| Crystal | Functional | Electrical resistivity due to phonon scattering at 300 K along the least resistive direction, with spin-orbit interaction [μΩ-cm] | Ratio of the largest to the smallest principal resistivity with spin-orbit coupling (SOC) | Phonon-limited resistivity at 77 K from the Ziman formula, including spin-orbit coupling [μΩ-cm] | Temperature coefficient of resistivity (TCR) due to electron-phonon scattering at 300 K, including spin-orbit interaction [% per K] | Drude momentum relaxation time at T = 300 K including spin–orbit interaction [fs] | PBEsol plasma energy including spin-orbit coupling [eV] |
|---|---|---|---|---|---|---|---|
| CsCl-type rhodium aluminide | DFT-PBEsol | 4.45 | 1.00 | 0.52 | 0.389 | 46.3 | 4.87 |